DFT results

[M06-SX] Sr3NiN2O [P4/mmm]: total spin moment = 0.00 μB per formula unit
[r2SCAN+rVV10] RbGaSe3 (rubidium gallium selenide) [Cc]: total spin moment = 0.00 μB per formula unit
[r2SCAN+U] MgNiGeO4 [Imma]: total spin moment = 0.00 μB per formula unit
[HSE06] Rb4KTlCd2Ga2Se8 [P21]: total spin moment = 0.00 μB per formula unit
[r2SCAN+rVV10] Sn3Si [P-4m2]: total spin moment = 0.00 μB per formula unit
[r2SCAN+U+rVV10] Lu2NiMnO6 [P21/c]: total spin moment = 5.0 μB per formula unit
[HSE06] Cu2ZnTiS4 (copper zinc titanium sulfide) [I-42m]: total spin moment = 0.00 μB per formula unit
[r2SCAN+rVV10] Tl2SrTe2 (thallium strontium telluride) [R-3m]: total spin moment = 0.00 μB per formula unit
[r²SCAN] LaPtAlSi2 [I4mm]: total spin moment = 0.00 μB per formula unit
[r²SCAN] intermetallic Ag4Au9Ga2 [P31m]: total spin moment = 0.00 μB per formula unit
[vdW-DF-cx] MnPt5 [P2/m] (remark: another spin order may be lower): total spin moment = 4.64 μB per formula unit
[r²SCAN] Mg3ScAlN4 [C2/c]: total spin moment = 0.00 μB per formula unit